[optB88-vdW] Ni3Pt2Co3 [P-4m2, #115], neutral Pt antisite on the Ni site (next to 4 Co, 4 Ni and 4 Pt), 32-atom cell: near-Fermi-level density of states (DOS, window half-width ≈ 0.4 eV) = 1.285 states/eV per atom, spin polarization P close to the Fermi level = -52.96 %, total spin moment per cell = 31.05 μ_B, highest spin magnetic moment among all atomic sites = 1.796 μ_B
[r2SCAN+rVV10] RhY2Te [R3m, #160]: Y 4d PDOS per atom integrated over occupied states = 1.9, centre of gravity of the occupied Y 4d states with respect to the Fermi energy = -2.48 eV, Rh 4d PDOS per atom integrated over occupied states = 8.5, centre of gravity of the occupied Rh 4d states with respect to the Fermi energy = -2.29 eV, Te 5s PDOS per atom integrated over occupied states = 1.7, centre of gravity of the occupied Te 5s states with respect to the Fermi energy = -11.72 eV
[r2SCAN+rVV10] C6H20CuN4O6 [P-1, #2]: energy above hull (E_hull) = 100 meV/atom, cohesive energy = 4.15 eV per atom, volumetric mass density = 1.73 g cm⁻³
[r2SCAN+rVV10] Bi2La4SeS [Imma, #74]: real relative permittivity (n² − k²) at 633 nm = 6.5, ε_2 at 633 nm = 5.9